First-principles data

- 1L-HfSe2 on an Ag(110) electrode: r²SCAN+rVV10 work per unit area to rigidly separate the interface 0.792 J/m², monolayer–substrate separation 2.42 angstrom, contact work function 4.168 eV, change in E_vac after adding the 2D layer 0.675 eV